{"formula": "ZrSi2O6", "sg": "No. 15", "xc": "HSE", "conventional cell volume [Å³]": 960.5, "number of formula units Z": 8}
{"formula": "Cr4Ga", "sg": "I4/m", "xc": "OFR2", "volume of the conventional unit cell [Å³]": 115.5, "number of atoms in the cell": 10}
{"formula": "Ca2TaSbO7", "sg": "No. 74", "xc": "r²SCAN", "unit-cell volume [Å³]": 561.0, "number of formula units Z": 4, "volume per atom [Å³]": 12.75}
{"formula": "TiNbGe2As2", "sg": "P4mm", "xc": "GGA-PBEsol", "conventional cell volume [Å³]": 98.34, "number of formula units Z": 1}
{"formula": "Ta2O5", "sg": "No. 65", "xc": "MACE-MPA-0 (machine-learned potential)", "cell volume V [Å³]": 198.8, "number of atoms in the cell": 14}
{"formula": "LaCuSbAs", "sg": "P4/nmm", "xc": "GGA-PBEsol", "volume of the unit cell (8 atoms) [Å³]": 176.2, "volume per atom [Å³]": 22.02}
{"formula": "B2Al3P2As3", "sg": "No. 160", "xc": "GGA-PBEsol", "unit cell volume (hexagonal axes, 30 atoms) [Å³]": 543.8, "volume per atom [Å³]": 18.13}
{"formula": "Ag2ZnNiF7", "sg": "No. 74", "xc": "PBE+U", "unit cell volume [Å³]": 587.8, "number of atoms in the cell": 44}
{"formula": "V2Ru3Si", "sg": "No. 164", "xc": "r²SCAN", "volume of the unit cell [Å³]": 77.88, "number of formula units Z": 1}
{"formula": "RuCoSi2", "sg": "No. 4", "xc": "GGA-PBEsol", "cell volume (Z = 2) [Å³]": 94.78}
{"formula": "α-Bi2O2(SeO3)", "sg": "No. 39", "xc": "HSEsol", "volume of the conventional unit cell (Z = 8) [Å³]": 1005}
{"formula": "Gd(OH)2Cl", "sg": "No. 11", "xc": "r2SCAN+rVV10", "cell volume V (12 atoms) [Å³]": 141.6}
{"formula": "Ni5Pd4Cu2", "sg": "No. 2", "xc": "r²SCAN", "volume of the conventional unit cell (Z = 1) [Å³]": 136.9}
{"formula": "Ga4Al3InAs6Sb2", "sg": "No. 8", "xc": "GGA-PBEsol", "cell volume [Å³]": 797.2, "number of atoms in the cell": 32}
{"formula": "Ga2AlP3", "sg": "P63mc", "xc": "PET-MAD-S 1.6 (machine-learned potential)", "volume of the unit cell [Å³]": 244.4, "number of atoms in the cell": 12}
{"formula": "U2PN2", "sg": "No. 164", "xc": "PET-OMat-S (machine-learned potential)", "unit-cell volume [Å³]": 81.02, "number of formula units Z": 1}